Calculated properties

Within DFT-r2SCAN, cesium potassium scandium fluoride (Cs3K2ScF9) in P-3m1, No. 164 is found to have a Curie temp. of 50 K, a mean-field transition temperature T_MF of 133 K, a Curie–Weiss temperature of 133 K and a spin wave (SW) bandwidth W_SW of 336 meV.
Within DFT-r2SCAN, VCoRh2 in P4/mmm is found to have a Curie temp. of 784 K, a mean-field transition temperature T_MF of 1010 K and a spin wave (SW) bandwidth W_SW of 730 meV.
Within DFT-r2SCAN, ScTiGe in I4/mmm is found to have a Curie temp. of 296 K and a spin wave (SW) bandwidth W_SW of 582 meV.
cobalt manganese nitride (CoMnN2) in I-42d, No. 122 was studied in DFT-r2SCAN, where its Curie temp. equals 1160 K, its mean-field transition temperature T_MF equals 1600 K, its Curie–Weiss temperature equals -1510 K and its spin wave (SW) bandwidth W_SW equals 516 meV.
thallium manganese vanadium chloride (TlMnVCl6) in C2, No. 5 was studied in r²SCAN+U+rVV10, where its Curie temp. equals 8.0 K, its mean-field transition temperature T_MF equals 23 K, its Curie–Weiss temperature equals 15 K and its spin wave (SW) bandwidth W_SW equals 8.4 meV.
manganese titanium tin oxide (Mn2TiSnO6) in R3, No. 146 was studied in r²SCAN+U, where its Curie temp. equals 22 K, its mean-field transition temperature T_MF equals 44 K, its Curie–Weiss temperature equals -92 K and its spin wave (SW) bandwidth W_SW equals 5.6 meV.